DFT results

LuFe4B (No. 191) / DFT-r2SCAN / Lu 5d PDOS per atom integrated over occupied states 2.3 / lutetium 5d band centre (filled states only, Fermi level at zero) -2.67 eV / Lu 4f PDOS per atom integrated over occupied states 14 / lutetium 4f band centre (filled states only, Fermi level at zero) -4.43 eV / Fe 3d PDOS per atom integrated over occupied states 6.7 / iron 3d band centre (filled states only, Fermi level at zero) -2.57 eV
C24H24N6O8S2Zn (No. 2) / r2SCAN+rVV10 / C 2p PDOS per atom integrated over occupied states 2.8 / occupied C 2p band center relative to the valence band maximum -5.08 eV / O 2p PDOS per atom integrated over occupied states 4.9 / occupied O 2p band center relative to the valence band maximum -4.48 eV / S 3p PDOS per atom integrated over occupied states 1.4 / occupied S 3p band center relative to the valence band maximum -7.46 eV
La3TiAl8 (R3m) / DFT-r2SCAN / La 5d PDOS per atom integrated over occupied states 2.5 / lanthanum 5d band centre (filled states only, Fermi level at zero) -2.16 eV / La 4f PDOS per atom integrated over occupied states 0.2 / lanthanum 4f band centre (filled states only, Fermi level at zero) -1.41 eV / Ti 3d PDOS per atom integrated over occupied states 2.8 / titanium 3d band centre (filled states only, Fermi level at zero) -1.09 eV
ordered GaSb0.5P0.5 (No. 115) / r2SCAN+rVV10 / Ga 4s PDOS per atom integrated over occupied states 1.1 / occupied Ga 4s band center relative to the valence band maximum -7.34 eV / Ga 4p PDOS per atom integrated over occupied states 2.0 / Sb 5s PDOS per atom integrated over occupied states 1.4 / occupied Sb 5s band center relative to the valence band maximum -9.62 eV / Sb 5p PDOS per atom integrated over occupied states 3.4
RbBiP4O12 (No. 15) / DFT-r2SCAN / Rb 4p PDOS per atom integrated over occupied states 6.0 / occupied Rb 4p band center relative to the valence band maximum -8.22 eV / Bi 6s PDOS per atom integrated over occupied states 1.9 / occupied Bi 6s band center relative to the valence band maximum -7.32 eV / Bi 6p PDOS per atom integrated over occupied states 1.1 / occupied Bi 6p band center relative to the valence band maximum -4.87 eV
KAcSiSe4 (No. 11) / r2SCAN+rVV10 / K 3p PDOS per atom integrated over occupied states 6.0 / occupied K 3p band center relative to the valence band maximum -13.32 eV / Ac 6d PDOS per atom integrated over occupied states 1.8 / Ac 5f PDOS per atom integrated over occupied states 0.4 / occupied Ac 5f band center relative to the valence band maximum -1.87 eV / Si 3p PDOS per atom integrated over occupied states 2.3
EuCl3·6H2O (No. 13) / r2SCAN+rVV10 / Eu 5d PDOS per atom integrated over occupied states 1.1 / occupied Eu 5d band center relative to the valence band maximum -2.68 eV / Eu 4f PDOS per atom integrated over occupied states 6.1 / occupied Eu 4f band center relative to the valence band maximum -0.82 eV / O 2p PDOS per atom integrated over occupied states 5.0 / occupied O 2p band center relative to the valence band maximum -3.58 eV
C6H12N2S4 (No. 12) / r2SCAN+rVV10 / S 3p PDOS per atom integrated over occupied states 3.8 / occupied S 3p band center relative to the valence band maximum -3.37 eV
Rb3YCl6 (No. 15) / r2SCAN+rVV10 / Rb 4p PDOS per atom integrated over occupied states 6.0 / occupied Rb 4p band center relative to the valence band maximum -8.48 eV / Y 4d PDOS per atom integrated over occupied states 1.6 / Cl 3p PDOS per atom integrated over occupied states 5.6 / occupied Cl 3p band center relative to the valence band maximum -1.05 eV
Y8Ag2Zn (No. 12) / DFT-r2SCAN / Y 4d PDOS per atom integrated over occupied states 2.1 / yttrium 4d band centre (filled states only, Fermi level at zero) -1.10 eV / Ag 4d PDOS per atom integrated over occupied states 9.7 / silver 4d band centre (filled states only, Fermi level at zero) -5.23 eV / Zn 3d PDOS per atom integrated over occupied states 9.9 / zinc 3d band centre (filled states only, Fermi level at zero) -7.04 eV
C18H20Cd2N10O12 (No. 2) / r2SCAN+rVV10 / Cd 4d PDOS per atom integrated over occupied states 10 / occupied Cd 4d band center relative to the valence band maximum -6.07 eV / C 2p PDOS per atom integrated over occupied states 2.4 / occupied C 2p band center relative to the valence band maximum -5.49 eV / O 2p PDOS per atom integrated over occupied states 4.8 / occupied O 2p band center relative to the valence band maximum -3.02 eV
Ba2PrPaO6 (No. 14) / DFT-r2SCAN / Pa 5f PDOS per atom integrated over occupied states 1.5 / occupied Pa 5f band center relative to the valence band maximum -1.29 eV / O 2p PDOS per atom integrated over occupied states 4.9 / occupied O 2p band center relative to the valence band maximum -1.45 eV
RbAuI2Br (C2/m) / r2SCAN+rVV10 / Br 4p PDOS per atom integrated over occupied states 5.5 / occupied Br 4p band center relative to the valence band maximum -2.29 eV
MnIn2SnCl6 (R-3) / r2SCAN+U+rVV10 / Mn 3d PDOS per atom integrated over occupied states 5.2 / occupied Mn 3d band center relative to the valence band maximum -3.36 eV / In 5s PDOS per atom integrated over occupied states 2.0 / occupied In 5s band center relative to the valence band maximum -2.11 eV / In 5p PDOS per atom integrated over occupied states 0.7 / Sn 5s PDOS per atom integrated over occupied states 1.9
Cs4CaU3O12 (No. 229) / DFT-r2SCAN / Cs 5p PDOS per atom integrated over occupied states 5.9 / occupied Cs 5p band center relative to the valence band maximum -6.22 eV / U 6d PDOS per atom integrated over occupied states 1.7 / occupied U 6d band center relative to the valence band maximum -3.02 eV / U 5f PDOS per atom integrated over occupied states 2.5 / occupied U 5f band center relative to the valence band maximum -1.76 eV
LaScIn2 (No. 123) / DFT-r2SCAN / In 5s PDOS per atom integrated over occupied states 1.2 / indium 5s band centre (filled states only, Fermi level at zero) -5.67 eV / In 5p PDOS per atom integrated over occupied states 2.2 / indium 5p band centre (filled states only, Fermi level at zero) -2.11 eV
UAs (No. 221) / DFT-r2SCAN / U 6d PDOS per atom integrated over occupied states 2.5 / U 5f PDOS per atom integrated over occupied states 3.0 / uranium 5f band centre (filled states only, Fermi level at zero) -0.63 eV / As 4s PDOS per atom integrated over occupied states 1.4 / arsenic 4s band centre (filled states only, Fermi level at zero) -10.65 eV / As 4p PDOS per atom integrated over occupied states 3.4
La6BiSe5 (No. 12) / r2SCAN+rVV10 / La 5d PDOS per atom integrated over occupied states 2.1 / La 4f PDOS per atom integrated over occupied states 0.2 / lanthanum 4f band centre (filled states only, Fermi level at zero) -2.17 eV / Bi 6s PDOS per atom integrated over occupied states 1.5 / bismuth 6s band centre (filled states only, Fermi level at zero) -11.00 eV / Bi 6p PDOS per atom integrated over occupied states 3.6
C16H6O10Ti2 (No. 98) / r2SCAN+rVV10 / O 2p PDOS per atom integrated over occupied states 4.7 / occupied O 2p band center relative to the valence band maximum -3.23 eV
CsLuF4 (No. 63) / DFT-r2SCAN / F 2p PDOS per atom integrated over occupied states 5.6 / occupied F 2p band center relative to the valence band maximum -2.00 eV
LiLa2ReO6 (P21/c) / DFT-r2SCAN / La 5d PDOS per atom integrated over occupied states 1.1 / occupied La 5d band center relative to the valence band maximum -4.81 eV / La 4f PDOS per atom integrated over occupied states 0.2 / occupied La 4f band center relative to the valence band maximum -3.74 eV / Re 5d PDOS per atom integrated over occupied states 4.3 / occupied Re 5d band center relative to the valence band maximum -4.87 eV
Y2Zn2Te (No. 187) / DFT-r2SCAN / Y 4d PDOS per atom integrated over occupied states 2.3 / yttrium 4d band centre (filled states only, Fermi level at zero) -2.25 eV / Zn 3d PDOS per atom integrated over occupied states 9.9 / zinc 3d band centre (filled states only, Fermi level at zero) -7.31 eV / Te 5s PDOS per atom integrated over occupied states 1.7 / tellurium 5s band centre (filled states only, Fermi level at zero) -12.08 eV
Ca3Pd8In (No. 160) / DFT-r2SCAN / Pd 4d PDOS per atom integrated over occupied states 9.4 / palladium 4d band centre (filled states only, Fermi level at zero) -2.74 eV / In 5s PDOS per atom integrated over occupied states 1.5 / indium 5s band centre (filled states only, Fermi level at zero) -5.00 eV / In 5p PDOS per atom integrated over occupied states 2.0 / indium 5p band centre (filled states only, Fermi level at zero) -3.23 eV
TaNiAl (No. 38) / DFT-r2SCAN / Ta 5d PDOS per atom integrated over occupied states 4.1 / tantalum 5d band centre (filled states only, Fermi level at zero) -2.17 eV / Ni 3d PDOS per atom integrated over occupied states 8.8 / nickel 3d band centre (filled states only, Fermi level at zero) -2.42 eV / Al 3p PDOS per atom integrated over occupied states 2.5 / aluminum 3p band centre (filled states only, Fermi level at zero) -3.74 eV